With r2SCAN, we obtain for rhombohedral Ru2Cu3 (R-3m) a unit cell volume (hexagonal axes) of 188.9 Å³ and a number of formula units Z of 3.

With PBE, we obtain for tetragonal KFe2As2 (I4/mmm) a unit cell volume of 199.4 Å³, a number of atoms in the cell of 10 and a volume per atom of 19.94 Å³.

With r2SCAN, we obtain for orthorhombic Na2Sn3O7 (Pnma) a unit cell volume (48 atoms) of 611.5 Å³.

With PBE+D3(BJ), we obtain for monoclinic Se2S (C2) a unit cell volume (6 atoms) of 141.2 Å³ and a volume per atom of 23.54 Å³.

Calculations on trigonal Sr10(O2)(PO4)6 (P-3) with r2SCAN yield a unit cell volume (42 atoms) of 592.6 Å³.

Calculations on monoclinic Be2Zn2Te3S (Pm) with r2SCAN+SOC yield a unit cell volume (8 atoms) of 184.9 Å³.

Calculations on monoclinic BaSrGe4P4 (P2/m) with SCAN+rVV10 yield a unit cell volume (10 atoms) of 225.6 Å³.

With PBEsol, we obtain for trigonal LiIrTe2 (P-3m1) a unit cell volume of 84.27 Å³ and a number of formula units Z of 1.

Calculations on orthorhombic Sr2AgMg (Amm2) with MACE-MPA-0 (machine-learned potential) yield a unit cell volume of 284.6 Å³, a number of formula units Z of 2 and a volume per atom of 35.58 Å³.

Calculations on monoclinic FeNi15Sb4 (P2_1/m) with r2SCAN yield a unit cell volume (40 atoms) of 488.8 Å³.

With MACE-MPA-0+D3(BJ) (machine-learned potential), we obtain for hexagonal InScO3 (P6_3/mmc) a unit cell volume (10 atoms) of 129.3 Å³.

Calculations on rhombohedral Na2AgScCl6 (R-3) with r2SCAN yield a unit cell volume (hexagonal axes) of 733.2 Å³, a number of atoms in the cell of 30 and a volume per atom of 24.44 Å³.

Calculations on LaSc3O6 (R3) with MACE-MPA-0 (machine-learned potential) yield a unit cell volume (hexagonal axes, Z = 3) of 389.9 Å³ and a volume per atom of 13.00 Å³.

Calculations on tetragonal Pb4SnS3Se2 (I4mm) with PBEsol yield a unit cell volume of 526.1 Å³ and a number of formula units Z of 2.

Calculations on tetragonal Na2ZnGeTe4 (I-4) with PET-OMat-S (machine-learned potential) yield a unit cell volume (Z = 2) of 560.2 Å³.

Calculations on hexagonal ZrTi5 (P-6m2) with WC yield a unit cell volume of 106.3 Å³ and a number of formula units Z of 1.

With PET-OMAD-S+D3(BJ) (machine-learned potential), we obtain for rhombohedral RbBaSrTlI6 (R3) (remark: doubtful: it relaxed to a cell whose proportions differ from the given one's by over 8%) a unit cell volume (hexagonal axes, Z = 3) of 1365 Å³.

Calculations on rhombohedral Ag2HfO3 (R3c) with r2SCAN yield a unit cell volume (hexagonal axes) of 1076 Å³ and a number of formula units Z of 12.

Calculations on tetragonal WFe3Ni12 (P4/mmm) with r2SCAN yield a unit cell volume (Z = 1) of 177.0 Å³.

With MACE-MPA-0 (machine-learned potential), we obtain for SiGe7 (P-4m2) a unit cell volume of 183.3 Å³ and a number of atoms in the cell of 8.

With r2SCAN+rVV10, we obtain for trigonal ScGe2SbS5 (P3m1) a unit cell volume of 191.1 Å³ and a number of formula units Z of 1.

With r2SCAN, we obtain for orthorhombic Sr2CaP4 (Fdd2) a unit cell volume of 1397 Å³ and a number of atoms in the cell of 56.

With mBEEF, we obtain for hexagonal VIr3 (P6_3/mmc) a unit cell volume of 106.5 Å³ and a number of atoms in the cell of 8.

With PBEsol, we obtain for hexagonal SnNbS2 (P-6m2) a unit cell volume (4 atoms) of 81.72 Å³ and a volume per atom of 20.43 Å³.

With HSEsol, we obtain for trigonal Ga2Sb4N3P3 (P3m1) a unit cell volume of 234.0 Å³ and a number of formula units Z of 1.

Calculations on orthorhombic Er4GaS2 (Cmcm) with r2SCAN yield a unit cell volume (28 atoms) of 642.6 Å³.

Calculations on monoclinic PtAu2O5 (C2/m) with r2SCAN yield a unit cell volume of 489.6 Å³, a number of atoms in the cell of 32 and a volume per atom of 15.30 Å³.

Calculations on rhombohedral AuIn2Sn2Sb (R-3m) with r2SCAN yield a unit cell volume (hexagonal axes, 18 atoms) of 463.4 Å³.

With LDA, we obtain for orthorhombic sodium tungstate (Na2WO4) (Cmcm) a unit cell volume (28 atoms) of 398.2 Å³ and a volume per atom of 14.22 Å³.

Calculations on monoclinic Sr2As2O3Se2 (C2) with r2SCAN yield a unit cell volume (18 atoms) of 400.3 Å³.

With SCAN+rVV10, we obtain for orthorhombic niobium ditelluride (NbTe2) (Fmm2) a unit cell volume (Z = 4) of 324.2 Å³ and a volume per atom of 27.02 Å³.

With PET-OMat-S+D3(BJ) (machine-learned potential), we obtain for HfSSe (P3m1) a unit cell volume (Z = 1) of 68.83 Å³ and a volume per atom of 22.94 Å³.